Task: estimate the r²SCAN+rVV10 result for the (001) surface plane of tetragonal Ba3GeO (I4/mcm) (top layer a half-occupied layer of Ba2O, then BaGe, from the bulk band edges).
Answer: surface electron affinity χ 1.99 eV

Q: What does r2SCAN meta-GGA give for tetragonal Ir8Mg (I4/mmm)?
A: The imaginary part of the interband dielectric function at 0.5 eV is 242, the imaginary part of the interband dielectric function at 0.75 eV is 156, the imaginary part of the interband dielectric function at 1 eV is 79, the imaginary part of the interband dielectric function at 1.25 eV is 59, the imaginary part of the interband dielectric function at 1.5 eV is 47 and the imaginary part of the interband dielectric function at 2 eV is 36.

Task: estimate the r2SCAN meta-GGA result for orthorhombic RuMg2Y3 (Cmmm).
Answer: Re εr at 633 nm wavelength 0.60 and Im(ε) at 633 nm 20

Q: What does CHGNet 0.3.0 (machine-learned potential) give for Mg5TeSe4 (Immm) (-1% biaxial strain in the (100) plane)?
A: The energy relative to the unstrained structure is 1.066 meV atom⁻¹ and the average in-plane normal stress (+ tensile, − compressive) is -0.796 GPa.

Q: What does r2SCAN meta-GGA give for PtPHS (Pc)?
A: The modulus of rigidity (G) is 25 GPa and the Young's modulus E is 63 GPa.

Task: estimate the r2SCAN meta-GGA result for Zr4Ta3 (I4/mmm).
Answer: ρλ along the worst axis 17.1 ×10⁻¹⁶ Ω m²

Task: estimate the r²SCAN+rVV10 result for orthorhombic Ag3Sn(100)/hexagonal Li3N(11-20) (remark: this method failed a lab check: work of separation).
Answer: work of separation W_sep 1.27 J m-2

Task: estimate the DFT (PBEsol) result for trigonal V5Nb (P-3m1).
Answer: DOS within ~0.2 eV of EF 1.600 states/eV per atom, shear modulus (VRH average) 40.91 GPa, Hill-averaged Young's modulus 114.5 GPa, elastic tensor component C11 243.1 GPa, elastic tensor component C12 159.8 GPa and elastic tensor component C13 172.1 GPa

Q: What does DFT (PBEsol) give for Sn6SiGe5 (Cm) (remark: doubtful: it relaxed to a cell whose proportions differ from the given one's by over 8%)?
A: The mean atomic volume is 28.2 A^3/atom.

Q: What does r²SCAN + SOC give for MgHfNi2Bi2 (I-42d) (remark: The undoped crystal's own electrons and holes change the coefficient by 10 μV/K or more up to 10¹⁸ per cm³ at 300 K, up to 10¹⁹ at 600 K and up to 10²⁰ at 900 K, and the second set's often at heavier doping and lower temperature too. Those values hang on the gap, and on giving electrons and holes the same relaxation time. HSE06 gives these bands a gap of 0.26 eV)?
A: The a-axis electrical conductivity per relaxation time σ/τ of the undoped material at room temperature is 0.041 ×10¹⁸ per Ω m s, the a-axis electrical conductivity per relaxation time σ/τ of the undoped material at 600 K is 0.90 ×10¹⁸ per Ω m s, the a-axis electrical conductivity per relaxation time σ/τ of the undoped material at 900 K is 3.3 ×10¹⁸ per Ω m s, the σc/τ (undoped, 300 K) is 0.062 ×10¹⁸ per Ω m s, the σc/τ (undoped, 600 K) is 1.0 ×10¹⁸ per Ω m s and the σc/τ (undoped, 900 K) is 3.3 ×10¹⁸ per Ω m s.

Q: What does HSE06 hybrid DFT give for rhombohedral YK2RbI6 (R-3)?
A: The ΔEf is -1.71 eV atom⁻¹.

Task: estimate the PET-OMat-S (machine-learned potential) result for cubic Cu5O8 (F-43m) (remark: without LO-TO splitting).
Answer: highest-frequency Γ mode without LO–TO splitting 557 cm^-1

Q: What does r2SCAN meta-GGA give for the (100) surface plane of half-Heusler PtTiGe (F-43m) (top layer TiGe, then Pt, from the bulk band edges)?
A: The surface IP is 4.44 eV.

Q: What does r2SCAN meta-GGA give for V2Pt2S6TeSe (P1) (spins ferromagnetic)?
A: The net magnetic moment μ is 0.17 Bohr magnetons per atom.

Q: What does PBEsol+DMFT give for monoclinic NiCu2Pt6Co3 (C2/m)?
A: The maximum PM-phase persistent d-shell moment is 1.704 μB and the instantaneous d-shell moment (maximum over sites) is 1.925 μB.

Task: estimate the r2SCAN meta-GGA result for TaNb2 (Cmmm).
Answer: mean atomic volume 18.0 A^3/atom